Simulation summary

BaLa2Pt (R3m) | PBEsol (remark: without LO-TO splitting) | highest zone-center phonon frequency 122 cm⁻¹
GeMnRhTi (F-43m), (001)-plane biaxial strain: -0.8% | PBEsol | lowest optical phonon at the zone centre (negative if imaginary) 216.8 cm⁻¹
Fe2Pd5Pt2 (C2/m) | r2SCAN | shear modulus 67.1 GPa | Young's modulus 181 GPa | Poisson ratio 0.35 | density 13.1 g/cm³ | hydrostatic bulk modulus 199 GPa | universal anisotropy index 1.2
delafossite CuEuO2 | r2SCAN+U | plasma frequency 0.42 eV | rms Fermi velocity 1.06 ×10⁵ m/s | resistivity times mean free path 312 ×10⁻¹⁶ Ω m² | lowest plasma frequency 0.40 eV | highest plasma frequency 0.47 eV | resistivity times mean free path along best axis 266 ×10⁻¹⁶ Ω m²
CuLuO2 (P6_3/mmc), 600 K | r2SCAN | lattice thermal conductivity within one 100 nm grain (a) 5.1 W/(m K) | lattice thermal conductivity within one 100 nm grain (b) 5.1 W/(m K) | lattice thermal conductivity within one 100 nm grain (c) 5.3 W/(m K)
ScNbSi (I4/mmm) | r2SCAN | formation energy -0.67 eV per atom
Gd2TiO5 (Pnma) | r2SCAN shifted to the HSE06 gap | refractive index at 589 nm (along a) 2.05 | refractive index at 589 nm (along b) 2.04 | refractive index at 589 nm (along c) 2.06
C4H3N3 (Pc) | r2SCAN+rVV10 | electron mass (at 8° from [101]) 3.1 m_e | electron mass (along b) 4.4 m_e | electron mass (at 25° from [10−1]) 19 m_e
C10H10AuN2S8 (P-1) | r2SCAN+rVV10 | formation energy 0.03 eV per atom
CdH6Sr2 (P-3m1) | LDA (remark: doubtful: it includes the strain energy of another functional's geometry) | formation energy -0.45 eV per atom
Ag2F6Ir (P-31m) | HSE06 | largest spin moment on one atom 0.761 μB
CdLi2Sn (Fm-3m) | r2SCAN | superconducting gap 0.49 meV | gap spread 52 % | London penetration depth 42 nm | coherence length 230 nm | Sommerfeld coefficient with phonon enhancement 5.1 mJ/(K² mol of formula units) | states of both spins at Fermi level 0.28 per eV per atom